Calculated properties

## albite (NaAlSi₃O₈), n-type conduction
r²SCAN with spin–orbit coupling results
thermopower S with 1e+18 carriers/cm³ at 300 K: -402 μV/K
thermopower S with 1e+19 carriers/cm³ at 300 K: -212 μV/K
thermopower S with 1e+20 carriers/cm³ at 300 K: -68 μV/K

## MgSc₄Al₅ [P4/mmm, No. 123]
optB86b-vdW results
computed band gap: 0.00 eV

## NiPtF₆ [R3̄, No. 148], (101̄0) in-plane biaxial strain of -1.5%
SevenNet-0 (machine-learned potential) results
remark: without LO-TO splitting
highest Γ-point phonon frequency: 581 cm^-1

## Sc₃PtGe₃(113) surface [C2/m, No. 12]
DFT (r2SCAN) results
electron work function: 4.24 eV

## C₆H₄Cu₂N₄S₂ [P2₁/c, No. 14]
r²SCAN and r²SCAN+rVV10 results
static εr: 4.7

## kyanite-type Al₂GeO₅
DFT (r2SCAN) results
root-mean-square displacement of Al along one axis at 0 K: 0.042 Å
root-mean-square displacement of Ge along one axis at 0 K: 0.032 Å
root-mean-square displacement of O along one axis at 0 K: 0.049 Å

## amorphous Si₄₆N₅₄ (density 2.964 g/cm³)
r²SCAN with HSE06's shift results
remark: a learned potential made the glass; this method failed a lab check: refractive index
n(633 nm): 2.218

## BaMoN₃ [C2/m, No. 12]
DFT (r2SCAN) results
stiffness coefficient c11: 136 GPa
stiffness coefficient c12: 91.1 GPa
stiffness coefficient c13: 85.4 GPa
stiffness coefficient c22: 167 GPa
stiffness coefficient c23: 98.3 GPa
stiffness coefficient c33: 137 GPa